| Formula | Symmetry | Functional | Result |
|---|---|---|---|
| ZrSc4Y | Amm2, #38 | r2SCAN | unit cell volume (12 atoms) 310.1 Å³ |
| Cs4Ba3BiC4O12SeF3 | Pmm2, #25 | rev-vdW-DF2 | unit cell volume 560.8 Å³; number of atoms in the cell 28; volume per atom 20.03 Å³ |
| InMnKS3 | R3m, #160 | r2SCAN | volume of the conventional unit cell (hexagonal axes) 416.5 Å³; number of atoms in the cell 18 |
| HfNbN2 | P-6m2 | WC | volume of the unit cell (4 atoms) 44.00 Å³ |
| ZnPd3Ca4 | Pmm2, #25 | PBEsol | unit cell volume 187.2 Å³; number of atoms in the cell 8 |
| TiHfO4 | P21, #4 | PBE | unit cell volume 129.6 Å³; number of atoms in the cell 12 |
| chalcopyrite MgSiN2 | - | MS0 | unit-cell volume 168.6 Å³; number of atoms in the cell 16 |
| pyrite-type Bi2Pt | - | SevenNet-0 (machine-learned potential) | unit-cell volume (12 atoms) 319.3 Å³; volume per atom 26.61 Å³ |
| Pb2GdTaO6 | C2/m | r2SCAN | volume of the conventional unit cell 293.2 Å³; number of atoms in the cell 20 |
| Ga4Na9 | Cmcm, #63 | r2SCAN | unit cell volume 1344 Å³; number of atoms in the cell 52 |
| GdOHS | Pnma, #62 | r2SCAN | volume of the conventional unit cell 227.8 Å³; number of atoms in the cell 16; volume per atom 14.24 Å³ |
| HgCa2Br6 | Pnnm, #58 | rev-vdW-DF2 | unit cell volume (18 atoms) 568.1 Å³ |
| Ti2TaAl3 | Cmmm | PBEsol | volume of the conventional unit cell (12 atoms) 190.5 Å³ |
| C4H12F4O2S2Sn2 | P-1 | HSE06+D3 | cell volume V 313.7 Å³; number of formula units Z 1; volume per atom 12.07 Å³ |
| CuNiFeGe2 | P3m1, #156 | r2SCAN | cell volume (Z = 1) 68.00 Å³ |
| Sn2Si3Ge5 | I-4m2, #119 | PBEsol | cell volume V 478.0 Å³; number of formula units Z 2 |
| CuGaSnGeAs4 | I-4 | r2SCAN | cell volume V (16 atoms) 376.3 Å³ |
| GaScO3 | Pnma, #62 | r2SCAN | volume of the conventional unit cell 201.7 Å³; number of atoms in the cell 20 |
| Ba2B6O13H4 | P21, #4 | BLYP | unit-cell volume (Z = 2) 535.0 Å³; volume per atom 10.70 Å³ |
| Ir2Ru3Sc6 | Immm, #71 | SevenNet-l3i5 (machine-learned potential) | cell volume V (Z = 2) 406.7 Å³ |
| Ge5SSe4 | Immm | PBEsol | unit-cell volume 420.5 Å³; number of atoms in the cell 20 |
| TiHf2C3 | Immm, #71 | LDA | cell volume (12 atoms) 135.5 Å³; volume per atom 11.29 Å³ |
| Hf2CP | R-3m | LDA | volume of the conventional unit cell (hexagonal axes, 12 atoms) 173.6 Å³ |
| PbSnBi2 | P3m1 | PBE | cell volume 154.9 Å³; number of formula units Z 1; volume per atom 38.71 Å³ |